Simulation summary

r2SCAN meta-GGA predicts that In2Al5P7 (space group R3m) has a volume of 21.9 Å³ per atom. r2SCAN meta-GGA gives Mn2RuRh (space group P4/mmm) a unscreened plasma energy of free electrons of 4.46 eV, a least unscreened plasma energy over polarisations of 4.23 eV, a lowest plasmon of 9.27 eV, a plasmonic quality −ε1/ε2 at 633 nm of 0.30, a sunlight absorbed by an opaque piece of 37 % and a daylight through a 10 nm film of 23 %. GGA-PBEsol gives zinc oxide (space group R3m) (+4.5% uniaxial strain along [0001]) a lowest optical phonon at the zone centre (negative if imaginary) of 77.90 cm⁻¹. r2SCAN+U gives MnPtO4 (space group Cmmm) a states at Fermi level with spin-orbit coupling of 0.19 per eV per atom. r2SCAN meta-GGA predicts that Y3Ga2Si3 (space group Cmcm) has a reflectance (450 nm) of 47 %, a reflectance (550 nm) of 51 %, a reflectance (633 nm) of 51 % and a reflectance (650 nm) of 51 %. HSEsol predicts that BaY2ZnO5 (space group Pnma) has a formation energy of -3.10 eV per atom. r2SCAN+rVV10 gives Hf6Ga3Ge7Te2 (space group I-4m2) a calculated band gap of 0.00 eV. r2SCAN meta-GGA gives SrMnFeAs2 (space group I-4m2) a log moment slope with log volume of 0.47 and a hydrostatic bulk modulus of 55.9 GPa. In the lab, PbO2 (rutile, P42/mnm) shows a formation enthalpy of -277 kJ/mol (298 K). SevenNet-l3i5 (machine-learned potential) predicts that lead dioxide (space group Fm-3m) has a formation energy of -0.73 eV per atom. HSE06 hybrid DFT predicts that lithium on the magnesium site (next to 12 Mg) in Mg7Sb (space group Fm-3m) (1 in 28) has a density of states within about 0.4 eV of the Fermi level of 0.323 states/eV per atom. r2SCAN+U gives Cs4BaNp3O12 (space group Im-3m) an electrons per atom (filled shells, Np 5f) of 3.6, a band centre from the valence band top (filled shells, Np 5f) of -1.45 eV, an electrons per atom (filled shells, O 2p) of 4.7 and a band centre from the valence band top (filled shells, O 2p) of -1.97 eV. In the lab, Na2W2O7 (Cmce) shows a formation enthalpy of -574.8 kcal/mol (298 K). r2SCAN meta-GGA gives sodium ditungstate (space group Cmc21) an energy above hull of 9 meV/atom, a cohesive energy of 5.78 eV/atom, a density of 6.32 g/cm³ and a formation energy with spin-orbit coupling of -2.318 eV/atom. DD-RSH-CAM gives wolframite indium niobate a calculated smallest direct gap of 6.236 eV. r2SCAN shifted to the HSE06 gap predicts that ZnAlF5·2H2O (space group Imma) has a refractive index at long wavelengths of 1.43, an electronic permittivity of 2.03, a refractive index at 589 nm of 1.43, a birefringence at long wavelengths of 0.038, a birefringence at 589 nm of 0.039 and a Abbe number of 110. r2SCAN+D3(BJ) predicts that methane (space group C2/c) (at 6 GPa) (remark: without LO-TO splitting) has a highest zone-center phonon of 3242 cm⁻¹. DFT-LDA predicts that TlLiCu2Br4 (space group I222) (remark: doubtful) has an electron effective mass of 0.94 electron masses. r2SCAN meta-GGA gives SrPt3Ag2 (space group P6/mmm) a permittivity at 633 nm (ε1) of -4.0 and a permittivity at 633 nm (ε2) of 26. r2SCAN meta-GGA predicts that Cr2CoGa (space group P2/m) has a magnetic moment of 0.00 μB per atom. r2SCAN+rVV10 gives Cs3ScO3 (space group P21/c) an electrons per atom (filled shells, Cs 5p) of 5.9, a band centre from the valence band top (filled shells, Cs 5p) of -7.80 eV, an electrons per atom (filled shells, Sc 3d) of 1.4, a band centre from the valence band top (filled shells, Sc 3d) of -1.23 eV, an electrons per atom (filled shells, O 2p) of 5.2 and a band centre from the valence band top (filled shells, O 2p) of -0.86 eV. r2SCAN meta-GGA gives CaLaNiCu (space group Amm2) (-4.5% uniaxial strain along [001]) a lattice constant a of 4.208 Å, a lattice constant b of 4.065 Å, a lattice constant c of 10.70 Å, a density of 5.468 g/cm³, a mean distance to the nearest neighbour of 2.751 Å and a shortest distance from Ni to its first shell of neighbours of 2.519 Å. r2SCAN meta-GGA gives IrAl2 (space group Pnma) a unscreened plasma energy of free electrons of 4.85 eV, a least unscreened plasma energy over polarisations of 3.40 eV, a lowest plasmon of 20.60 eV, a sunlight absorbed by an opaque piece of 52 %, a daylight through a 10 nm film of 37 % and a width of hyperbolic range of 0.03 eV. HSE06 + spin-orbit coupling predicts that holes in Cd2Zn2Te3Se (space group C2) has a highest power factor over relaxation time (300 K) of 5.6 ×10¹⁰ W/(m K² s), a highest power factor over relaxation time (600 K) of 17 ×10¹⁰ W/(m K² s) and a highest power factor over relaxation time (900 K) of 31 ×10¹⁰ W/(m K² s). r2SCAN meta-GGA gives LiTaRuSi (space group F-43m) a distance to the next valence band of 0.00 eV. r2SCAN+rVV10 predicts that P63mc CdS(10-10) on I41/amd ZrSiO4(100) has a work of separation of 0.37 J/m², a shortest distance across of 2.42 Å and an interface dipole of 0.82 eV.